[r²SCAN+rVV10] La5SbTe4 in I4/mmm, No. 139: energy of formation = -1.79 eV per atom
[r²SCAN+rVV10] RbErSnTe3 in P21/m, No. 11: energy of formation = -1.16 eV per atom
[revTPSS] TiO in P-6m2: energy of formation = -2.58 eV per atom [experiment: TiO (phase not stated): formation enthalpy -542.7 kJ/mol, or -2.812 eV/atom (298.15 K)]
[r²SCAN+rVV10] Ba2La4Bi3N2 in I4/mmm, No. 139: energy of formation = -1.31 eV per atom
[SOGGA11] LiSrBi in P63/mmc: energy of formation = -1.03 eV per atom
[rev-vdW-DF2] Co3Se4 in C2/m, No. 12: energy of formation = -0.30 eV per atom [experiment: Co0.75Se (alloy, γ): formation enthalpy -54.5 kJ/mol (298.15 K, recalculated from 700 K with estimated heat capacity, electrochemical cell EMF)]
[vdW-DF3-opt1] Mg3Ga in Cmcm, No. 63 (remark: doubtful: it includes the strain energy of another functional's geometry): energy of formation = -0.11 eV per atom
[PBEsol] Heusler Cu2ZrAl in Fm-3m: energy of formation = -0.38 eV per atom
[r2SCAN] CaHf3N4 in Pm-3m: energy of formation = -1.78 eV per atom
[HSE06+D3(BJ)] TlGaSSe in P63mc, No. 186: energy of formation = -0.44 eV per atom
[r²SCAN+rVV10] beta1-Ni3Si: energy of formation = -0.45 eV per atom [experiment: formation enthalpy -149.1 kJ/mol (298 K)]
[SOGGA] FeNiZn4CdAg in Pmm2, No. 25, m/n superlattice, m = 2, n = 2 (remark: doubtful: it includes the strain energy of another functional's geometry): energy of formation = 0.03 eV per atom
[r2SCAN] Ba4PbF10 in I4/mmm, No. 139: energy of formation = -3.85 eV per atom
[r²SCAN+rVV10] C14H14Br2N4Pb in P2/c, No. 13: energy of formation = -0.07 eV per atom
[r²SCAN+rVV10] Ta6O13(TeO3)2 in P63/m, No. 176: energy of formation = -2.69 eV per atom
[r²SCAN+rVV10] Tl2Cu3Br8 in C2/m, No. 12: energy of formation = -0.49 eV per atom
[BLYP] RuCo2CuRh2Al6 in Pmm2, No. 25 (remark: doubtful: it includes the strain energy of another functional's geometry): energy of formation = -0.68 eV per atom
[HSE06] La3FeSb in P4mm, No. 99: energy of formation = -0.28 eV per atom
[r²SCAN+U] V3MoO6 in R3, No. 146: energy of formation = -2.35 eV per atom
[r²SCAN+rVV10] HgCdSBr in Cmmm: energy of formation = -0.34 eV per atom
[optB88-vdW] ordered CdS0.8Se0.2 in Cm, No. 8 (remark: doubtful: it includes the strain energy of another functional's geometry): energy of formation = -0.71 eV per atom
[optB86b-vdW] Sn5Se4S in R-3m: energy of formation = -0.46 eV per atom
[r²SCAN+rVV10] C18H12CuN6S4 in P-1, No. 2: energy of formation = 0.11 eV per atom
[r²SCAN+rVV10] C10H9ClO3 in P-1: energy of formation = -0.31 eV per atom